Computed values

crystal, symmetry, method, ΔEf [eV/atom]
tetragonal SrPdAuAl2, P4/nmm, DFT (r2SCAN), -0.8
Pt12Si5, P4/n, DFT (r2SCAN), -0.6